Calculated properties

According to DFT (r2SCAN), AlInP2 in P-4m2 has a cell volume of 91.77 Å³ and a number of formula units Z of 1.
According to DFT (r2SCAN), t-HfO2 has a volume of the unit cell (6 atoms) of 66.56 Å³ and a volume per atom of 11.09 Å³.
According to DFT (r2SCAN), Ti3V2Al3 in Immm has a unit cell volume of 249.3 Å³, a number of atoms in the cell of 16 and a volume per atom of 15.58 Å³.
According to DFT (r2SCAN), Ru3NiSi2 in #115 has a unit cell volume of 84.08 Å³, a number of formula units Z of 1 and a volume per atom of 14.01 Å³.
At the r2SCAN+rVV10 level, TaS2 in #147 shows a unit-cell volume (Z = 13) of 769.1 Å³.
At the PET-OMat-S (machine-learned potential) level, RhPdNi2Ge2 in #99 shows a conventional cell volume of 81.09 Å³, a number of formula units Z of 1 and a volume per atom of 13.51 Å³.
At the r2SCAN+SOC level, Mo2AsP in #31 shows a unit cell volume of 123.2 Å³ and a number of formula units Z of 2.
At the DFT (r2SCAN) level, WP in P-6m2 shows a unit-cell volume (Z = 1) of 28.95 Å³.
At the DFT (r2SCAN) level, cubic double perovskite Ba2ScTaO6 shows a conventional cell volume of 558.8 Å³, a number of atoms in the cell of 40 and a volume per atom of 13.97 Å³.
According to PBE+D3(BJ), InBP2 in #156 has a cell volume (12 atoms) of 189.1 Å³.
According to r2SCAN+rVV10, D022 NbAl3 in I4/mmm has a volume of the conventional unit cell of 125.2 Å³, a number of atoms in the cell of 8 and a volume per atom of 15.66 Å³.
At the DFT (r2SCAN) level, Y4MnS7 in Cm shows a cell volume (24 atoms) of 529.0 Å³.
At the DFT (r2SCAN) level, Cd2Zn3S4Se in #160 shows a cell volume (hexagonal axes) of 673.6 Å³ and a number of formula units Z of 3.
According to DFT (r2SCAN), NaGeI3 in #160 has a unit-cell volume (hexagonal axes) of 682.5 Å³ and a number of atoms in the cell of 15.
At the rVV10 level, C9H7As3 in #2 shows a unit-cell volume (38 atoms) of 516.7 Å³ and a volume per atom of 13.60 Å³.
According to MACE-MPA-0+D3(BJ) (machine-learned potential), TiSnS4 in P3m1 has a cell volume of 123.7 Å³, a number of formula units Z of 1 and a volume per atom of 20.62 Å³.
At the DFT (PBEsol) level, Ba2GaFe3O8 in #143 (remark: not the ground state) shows a conventional cell volume (Z = 1) of 224.0 Å³.
According to PET-OMAD-S (machine-learned potential), ZrMoCN in R3m has a volume of the unit cell (hexagonal axes, 12 atoms) of 132.3 Å³.
At the DFT (r2SCAN) level, MgSiAsP in I212121 shows a unit cell volume of 352.3 Å³, a number of formula units Z of 4 and a volume per atom of 22.02 Å³.
According to DFT (r2SCAN), YNiSiN in #129 has a unit-cell volume (Z = 2) of 108.2 Å³ and a volume per atom of 13.53 Å³.
At the DFT (r2SCAN) level, TaNbIr in #65 shows a unit cell volume (Z = 20) of 999.6 Å³.
At the DFT (PBEsol) level, RaAcIrPt in #156 shows a cell volume of 113.3 Å³, a number of formula units Z of 1 and a volume per atom of 28.32 Å³.
According to PBE+D3(BJ), In4Se3S in #8 has a volume of the unit cell of 452.7 Å³ and a number of atoms in the cell of 16.
At the MACE-MPA-0 (machine-learned potential) level, hcp Co shows a unit cell volume (2 atoms) of 21.73 Å³.
According to DFT (r2SCAN), WRe2B in #63 has a volume of the unit cell (Z = 4) of 201.3 Å³.
At the rSCAN level, B5AlN4P2 in #146 shows a volume of the conventional unit cell (hexagonal axes) of 320.4 Å³ and a number of formula units Z of 3.
At the GAM level, Ga2Al4AsBi5 in P3m1 shows a volume of the conventional unit cell (Z = 1) of 403.5 Å³ and a volume per atom of 33.63 Å³.
According to DFT (r2SCAN), Pa5Se4S in #166 has a volume of the unit cell (hexagonal axes) of 708.9 Å³, a number of formula units Z of 3 and a volume per atom of 23.63 Å³.
At the hybrid DFT (HSE06) level, TiMo2Si2C5 in #156 shows a cell volume V (Z = 1) of 116.5 Å³.
According to r2SCAN+rVV10, LaMgPdSi2 in #119 has a conventional cell volume (Z = 2) of 191.6 Å³ and a volume per atom of 19.16 Å³.
At the DFT (r2SCAN) level, Ce9Ni26P12 in #187 shows a unit cell volume (Z = 1) of 670.7 Å³.
At the DFT (r2SCAN) level, PaUN2 in #123 shows a cell volume of 59.72 Å³ and a number of formula units Z of 1.